Ba3In2Ga3 (P63/mmc) / r2SCAN / colour CIELAB (L*) 79 / colour CIELAB (a*) -4 / colour CIELAB (b*) 1 / colour CIELAB (C*) 4
Bi2SbTe3 (P-3m1) / r2SCAN+rVV10 / colour CIELAB (L*) 88 / colour CIELAB (a*) 0.00 / colour CIELAB (b*) -3 / colour CIELAB (C*) 3
Pd6GeSi2 (P-62m) / r2SCAN / colour CIELAB (L*) 79 / colour CIELAB (a*) -3 / colour CIELAB (b*) -1 / colour CIELAB (C*) 3
YSc5Ni4 (P4/mmm) / r2SCAN / colour CIELAB (L*) 70 / colour CIELAB (a*) 5 / colour CIELAB (b*) 5 / colour CIELAB (C*) 7
LaRh3B (Pm-3m) / r2SCAN / colour CIELAB (L*) 79 / colour CIELAB (a*) -1 / colour CIELAB (b*) 2 / colour CIELAB (C*) 2
ScMg12 (I4/mmm) / r2SCAN / colour CIELAB (L*) 92 / colour CIELAB (a*) 0.00 / colour CIELAB (b*) -1 / colour CIELAB (C*) 1
Sc2Ru3Ga (R-3m) / r2SCAN / colour CIELAB (L*) 81 / colour CIELAB (a*) 2 / colour CIELAB (b*) 3 / colour CIELAB (C*) 4
SrCa3Ga2 (Pmc21) / r2SCAN / colour CIELAB (L*) 80 / colour CIELAB (a*) -4 / colour CIELAB (b*) 1 / colour CIELAB (C*) 4
MoPd2Cu (P4/mmm) / r2SCAN / colour CIELAB (L*) 83 / colour CIELAB (a*) 0.00 / colour CIELAB (b*) -2 / colour CIELAB (C*) 2
Mg3IrIn (P21/m) / r2SCAN / colour CIELAB (L*) 79 / colour CIELAB (a*) -1 / colour CIELAB (b*) -1 / colour CIELAB (C*) 1
Sc4CTe2S (P2/m) / r2SCAN / colour CIELAB (L*) 63 / colour CIELAB (a*) 1 / colour CIELAB (b*) -2 / colour CIELAB (C*) 2
Remeika phase La3Co4Sn13 / r2SCAN / colour CIELAB (L*) 82 / colour CIELAB (a*) -1 / colour CIELAB (b*) 3 / colour CIELAB (C*) 4
ZrNi2ZnAl4 (I4/mmm) / r2SCAN / colour CIELAB (L*) 73 / colour CIELAB (a*) 1 / colour CIELAB (b*) 0.00 / colour CIELAB (C*) 1
Nb2C (Pnnm) / r2SCAN / colour CIELAB (L*) 77 / colour CIELAB (a*) -2 / colour CIELAB (b*) 2 / colour CIELAB (C*) 3
Hf2RuPt5 (Pbam) / r2SCAN / colour CIELAB (L*) 77 / colour CIELAB (a*) -1 / colour CIELAB (b*) -2 / colour CIELAB (C*) 2
CrCo2Ni9 (P4/mmm) / r2SCAN / colour CIELAB (L*) 85 / colour CIELAB (a*) 1 / colour CIELAB (b*) 2 / colour CIELAB (C*) 2